First-principles data

- ordered Ge0.75Si0.25 (#51), (010)-plane biaxial strain: -3%: PET-MAD-S 1.6 (machine-learned potential) frequency of the lowest Γ-point optical mode (negative values denote imaginary frequencies) 71.06 cm⁻¹
- Mn3Cr3Ge2 (#155): HSE06 hybrid DFT frequency of the lowest Γ-point optical mode (negative values denote imaginary frequencies) 141.2 cm⁻¹
- YNb2Ge2 (#139), lattice fixed to that of YV2Ge2: PET-OMat-S (machine-learned potential) frequency of the lowest Γ-point optical mode (negative values denote imaginary frequencies) 158.0 cm⁻¹
- HfSiO4 (Pnc2), on the lattice of SiGeO4: DFT (PBEsol) (remark: doubtful: two programs disagree under PBEsol) frequency of the lowest Γ-point optical mode (negative values denote imaginary frequencies) -74.99 cm⁻¹
- InAl2GaBAs5 (#8), (001)-plane biaxial strain: +3%: MACE-MPA-0 (machine-learned potential) frequency of the lowest Γ-point optical mode (negative values denote imaginary frequencies) 53.76 cm⁻¹
- C-type lutetium pyrosilicate: r2SCAN meta-GGA frequency of the lowest Γ-point optical mode (negative values denote imaginary frequencies) 90.82 cm⁻¹, one-third of the trace of the high-frequency dielectric tensor 3.102, direction-averaged n(0) 1.761; vs experimental value: Lu2Si2O7 (C2/m): refractive index 1.74 (Ce-doped)
- vanadium digermanide (#139), sheared by +5.4% between the [001] and [110] axes: HSE06 hybrid DFT frequency of the lowest Γ-point optical mode (negative values denote imaginary frequencies) 168.5 cm⁻¹
- ordered Ge0.7Si0.3 (#160), biaxially strained by +2.4% in the (11-20) plane, cell otherwise fixed: r2SCAN meta-GGA frequency of the lowest Γ-point optical mode (negative values denote imaginary frequencies) 54.95 cm⁻¹
- WRu3Si4 (#146), sheared by +2.25% between the [11-20] and [1-100] axes: DFT (PBEsol) frequency of the lowest Γ-point optical mode (negative values denote imaginary frequencies) 136.4 cm⁻¹
- Cd2PdCuP2 (P-6m2): MACE-MPA-0 (machine-learned potential) frequency of the lowest Γ-point optical mode (negative values denote imaginary frequencies) -104.0 cm⁻¹
- Au2AgZn (#123): DFT (PBEsol) frequency of the lowest Γ-point optical mode (negative values denote imaginary frequencies) 64.81 cm⁻¹
- Y2MnV3Al4C2 (#69): r2SCAN meta-GGA (remark: not the ground state) frequency of the lowest Γ-point optical mode (negative values denote imaginary frequencies) 103.8 cm⁻¹
- AuNiIn (#216), lattice fixed to that of AuAgIn: BEEF-vdW frequency of the lowest Γ-point optical mode (negative values denote imaginary frequencies) 33.38 cm⁻¹
- B1 magnesia, ε_[110] = +0.8%, uniaxial: DFT (PBEsol) frequency of the lowest Γ-point optical mode (negative values denote imaginary frequencies) 375.8 cm⁻¹
- BaSe2S (#113), -3% [100] uniaxial strain, lateral dimensions fixed: PET-OMat-S (machine-learned potential) frequency of the lowest Γ-point optical mode (negative values denote imaginary frequencies) 58.20 cm⁻¹
- SbS2 (#5), lattice fixed to that of AsS2: PET-OMat-S+D3(BJ) (machine-learned potential) (remark: doubtful) frequency of the lowest Γ-point optical mode (negative values denote imaginary frequencies) 28.67 cm⁻¹